DFT results

According to DFT-r2SCAN, Cu2SiSeS2 (Imm2) (absolute temperature 300 K) has a lattice thermal conductivity (a) of 6.2 W/(m K), a lattice thermal conductivity (b) of 4.5 W/(m K) and a lattice thermal conductivity (c) of 4.1 W/(m K).
At the DFT-r2SCAN level, CaMg6ZnO8 (P4/mmm) (absolute temperature 600 K) shows a lattice thermal conductivity (a) of 5.7 W/(m K), a lattice thermal conductivity (b) of 5.7 W/(m K) and a lattice thermal conductivity (c) of 5.9 W/(m K).
According to r2SCAN+rVV10, Na2SrMgBi2 (Pmc21) (absolute temperature 300 K) has a lattice thermal conductivity (a) of 1.0 W/(m K), a lattice thermal conductivity (b) of 0.61 W/(m K) and a lattice thermal conductivity (c) of 0.93 W/(m K).
According to r2SCAN+rVV10, VSe4 (C2/c) (absolute temperature 600 K) has a lattice thermal conductivity of 1.6 W/(m K), an isotopically pure lattice thermal conductivity of 1.6 W/(m K), a lattice thermal conductivity in 100 nm grains of 1.3 W/(m K), a lattice thermal diffusivity of 0.96 mm²/s, an isochoric heat capacity of 1.66 MJ/(m³ K) and a heat capacity weighted anharmonic linewidth percent of frequency of 4.8.
According to r2SCAN+rVV10, ordered ZnSnSb1.5P0.5 (C2) (absolute temperature 300 K) has a lattice thermal conductivity (a) of 10 W/(m K), a lattice thermal conductivity (b) of 11 W/(m K) and a lattice thermal conductivity (c) of 10 W/(m K).
At the DFT-r2SCAN level, CsNaTiO3 (Cmcm) (at 600 K) shows a lattice thermal conductivity of 2.4 W/(m K), an isotopically pure lattice thermal conductivity of 2.4 W/(m K), a lattice thermal conductivity in 100 nm grains of 2.1 W/(m K), a lattice thermal diffusivity of 0.98 mm²/s, an isochoric heat capacity of 2.47 MJ/(m³ K) and a heat capacity weighted anharmonic linewidth percent of frequency of 6.1.
According to r2SCAN+U, MnScIrO6 (P-31c) (absolute temperature 300 K) (remark: metallic, and in good metals electrons carry most of the heat; the lattice part leaves out scattering by electrons, so may be too high) has a lattice thermal conductivity of 7.0 W/(m K), an isotopically pure lattice thermal conductivity of 7.0 W/(m K), a lattice thermal conductivity in 100 nm grains of 5.1 W/(m K), a lattice thermal diffusivity of 2.3 mm²/s, an isochoric heat capacity of 3.02 MJ/(m³ K) and a heat capacity weighted anharmonic linewidth percent of frequency of 1.7.
According to r2SCAN+rVV10, Ba2MnHfSe5 (Cmc21) (absolute temperature 300 K) has a lattice thermal conductivity of 1.2 W/(m K), an isotopically pure lattice thermal conductivity of 1.2 W/(m K), a lattice thermal conductivity in 100 nm grains of 0.93 W/(m K), a lattice thermal diffusivity of 0.84 mm²/s, an isochoric heat capacity of 1.43 MJ/(m³ K) and a heat capacity weighted anharmonic linewidth percent of frequency of 2.6.
At the DFT-r2SCAN level, CuPtRhS4 (Imma) (at 600 K) shows a lattice thermal conductivity (a) of 7.5 W/(m K), a lattice thermal conductivity (b) of 9.4 W/(m K) and a lattice thermal conductivity (c) of 7.5 W/(m K).
At the r2SCAN+U level, LiMoO2 (R-3m) (absolute temperature 300 K) shows a lattice thermal conductivity (a) of 8.0 W/(m K), a lattice thermal conductivity (b) of 8.0 W/(m K) and a lattice thermal conductivity (c) of 4.3 W/(m K).
At the DFT-r2SCAN level, LaZnSbO (P4/nmm) (absolute temperature 300 K) shows a lattice thermal conductivity of 3.7 W/(m K), an isotopically pure lattice thermal conductivity of 3.7 W/(m K), a lattice thermal conductivity in 100 nm grains of 2.7 W/(m K), a lattice thermal diffusivity of 2.1 mm²/s, an isochoric heat capacity of 1.79 MJ/(m³ K) and a heat capacity weighted anharmonic linewidth percent of frequency of 2.5.
At the r2SCAN+rVV10 level, K2MnS2 (Ibam) (at 300 K) shows a lattice thermal conductivity (a) of 1.8 W/(m K), a lattice thermal conductivity (b) of 1.2 W/(m K) and a lattice thermal conductivity (c) of 2.9 W/(m K).